First-principles data

orthorhombic MgSiN2 (Pna21), interstitial N, in the growth that favours it most by r2SCAN with HSE06 band edges (remark: further charges may be stable) -> formation energy with Fermi level at valence band top (charge +2) 3.12 eV, formation energy with Fermi level at valence band top (charge +1) 4.03 eV, formation energy with Fermi level at valence band top (charge 0) 5.60 eV, formation energy with Fermi level at valence band top (charge -1) 8.11 eV, formation energy with Fermi level at valence band top (charge -2) 13.94 eV, formation energy with Fermi level at valence band top (charge -3) 18.39 eV
In$_3$Ti$_2$Hf$_3$ (P6$_3$/mcm, #193) by hybrid DFT (HSE06) -> elastic constant C33 220.3 GPa, elastic constant C44 61.39 GPa, Poisson's ratio (Hill average) 0.281
double perovskite TiZnLa$_2$O$_6$, Ho on the La site (Ho$_\text{La}$) by hybrid DFT (HSE06) (remark: 4f levels left out) -> transition level above valence band (+2/0) 0.44 eV, transition level below conduction band (+2/0) 4.25 eV
Zn$_4$Ag$_3$Pd (P4/mmm, #123) by DFT (PBEsol) -> lowest optical phonon at the zone centre (negative if imaginary) 64.10 cm⁻¹
Ir$_4$Hf$_3$Sc (Pmmm, #47) by DFT (r2SCAN) -> volume 17.1 Å³ per atom
Al$_2$SrO$_4$ (P2$_1$, #4) by DFT (r2SCAN) -> largest longitudinal e 0.94 C/m², largest longitudinal d 8.5 pC/N, largest shear d 10.3 pC/N, size of hydrostatic d 4.7 pC/N, largest longitudinal g 99.0 mV m/N, largest thickness coupling k2 7.3 %
MgSiO$_3$ post-perovskite, (1 1 0) slab, slab thickness = 10.3 Å by DFT (r2SCAN) -> surface electron affinity 2.15 eV
rock-salt HfN (Fm-3m), Cd substituting for Hf, 6.25% Cd by DFT (PBEsol) -> density of states within about 0.4 eV of the Fermi level 0.284 states/eV per atom
InZn$_2$La (Pmma, #51) by DFT (r2SCAN) (remark: elastically unstable) -> elastic constant (C11) 97.0 GPa, elastic constant (C12) 52.2 GPa, elastic constant (C13) 37.0 GPa, elastic constant (C22) 110 GPa, elastic constant (C23) 46.4 GPa, elastic constant (C33) 95.9 GPa
Al$_6$Cu$_3$Rh (Pnnm, #58) by DFT (r2SCAN) -> states at the Fermi level per eV per atom of its element (Rh 4d) 0.23, states at the Fermi level per eV per atom of its element (Cu 3d) 0.065, states at the Fermi level per eV per atom of its element (Al 3p) 0.21
Zn$_2$Ti$_8$C$_3$N$_3$ (P-3m1, #164) by DFT (r2SCAN) -> absorption of a small sphere in water (400 to 700 nm) 17 μm²/μm³, absorption of a small sphere in water (700 to 1350 nm) 5.6 μm²/μm³
GaNiTa (F-43m, #216), temp. 300 K by DFT (r2SCAN) -> cubic forces at classical thermal displacements percent of harmonic 12, four phonon percent of heat carrying phonons scattering 3, tunnelling percent of conductivity 0.00